Simulation summary

r²SCAN run on Al7Mo4Ce4C3 [P-1, #2] finished: mass density = 6.24 g/cm³